Calculated properties

We ran r2SCAN on Cu13Zn3 [P-6m2, No. 187] and found that its mean Bader charge (Cu) is -0.05 e and its mean Bader charge (Zn) is 0.23 e. When Ho3Pt [Pnma] is calculated with r2SCAN, the mean Bader charge (Ho) is 0.91 e and the mean Bader charge (Pt) is -2.74 e. We ran r2SCAN on Hf3GeO8 [P-43m, No. 215] and found that its mean Bader charge (Hf) is 2.75 e, its mean Bader charge (Ge) is 2.50 e and its mean Bader charge (O) is -1.34 e. When Hf2ZrN2 [R-3m, No. 166] is calculated with r2SCAN, the mean Bader charge (Hf) is 0.96 e, the mean Bader charge (Zr) is 1.99 e and the mean Bader charge (N) is -1.95 e. We ran r2SCAN+U on CaMo2O4 [Fd-3m, No. 227] and found that its mean Bader charge (Ca) is 1.59 e, its mean Bader charge (Mo) is 1.91 e and its mean Bader charge (O) is -1.35 e. We ran r2SCAN+U on V2P2O7 [C2/m, No. 12] and found that its mean Bader charge (V) is 1.60 e, its mean Bader charge (P) is 3.91 e and its mean Bader charge (O) is -1.57 e. We ran r2SCAN on Na5SrCl7 [Cmcm, No. 63] and found that its mean Bader charge (Na) is 0.88 e, its mean Bader charge (Sr) is 1.64 e and its mean Bader charge (Cl) is -0.86 e. We ran r2SCAN+rVV10 on K3Ac3ZrS8 [R-3m, No. 166] and found that its mean Bader charge (K) is 0.82 e, its mean Bader charge (Ac) is 2.06 e, its mean Bader charge (Zr) is 2.24 e and its mean Bader charge (S) is -1.36 e. When KNaAsSe3 [Cmcm] is calculated with r2SCAN+rVV10, the mean Bader charge (K) is 0.82 e, the mean Bader charge (Na) is 0.85 e, the mean Bader charge (As) is 0.51 e and the mean Bader charge (Se) is -0.73 e. We ran r2SCAN on Ag2ZnSn [P4/mmm, No. 123] and found that its mean Bader charge (Ag) is -0.18 e, its mean Bader charge (Zn) is 0.29 e and its mean Bader charge (Sn) is 0.06 e. When EuAgIn [Imm2, No. 44] is calculated with r2SCAN, the mean Bader charge (Eu) is 1.28 e, the mean Bader charge (Ag) is -0.76 e and the mean Bader charge (In) is -0.52 e. We ran r2SCAN+U on Ca2BiNiO6 [P21/m] and found that its mean Bader charge (Ca) is 1.60 e, its mean Bader charge (Bi) is 2.58 e, its mean Bader charge (Ni) is 1.45 e and its mean Bader charge (O) is -1.21 e. When Zr2Pt3Au3 [R32] is calculated with r2SCAN, the mean Bader charge (Zr) is 1.90 e, the mean Bader charge (Pt) is -0.80 e and the mean Bader charge (Au) is -0.47 e. We ran r2SCAN+rVV10 on Ag3PbCl8 [Cm] and found that its mean Bader charge (Ag) is 0.83 e, its mean Bader charge (Pb) is 1.34 e and its mean Bader charge (Cl) is -0.48 e. When Na3LiZn2H8 [P-3m1] is calculated with r2SCAN, the mean Bader charge (Na) is 0.87 e, the mean Bader charge (Li) is 0.88 e, the mean Bader charge (Zn) is 0.61 e and the mean Bader charge (H) is -0.59 e. When PtAuZn2 [Cmmm, No. 65] is calculated with r2SCAN, the mean Bader charge (Pt) is -0.71 e, the mean Bader charge (Au) is -0.53 e and the mean Bader charge (Zn) is 0.62 e.